Calculated properties

Task: estimate the MACE-MPA-0 (machine-learned potential) result for Ca2MgRh2 [C2/m].
Answer: volume of the conventional unit cell 220.2 Å³ and number of atoms in the cell 10

Task: estimate the OFR2 result for SrYPb6 [Fm-3m].
Answer: cell volume 924.4 Å³, number of formula units Z 4 and volume per atom 28.89 Å³

Q: What does BEEF-vdW give for LaPdGaN [P4/nmm]?
A: The conventional cell volume (Z = 2) is 145.3 Å³.

Q: What does DFT-PBEsol give for NaCl-type LuSe?
A: The unit-cell volume (8 atoms) is 170.8 Å³.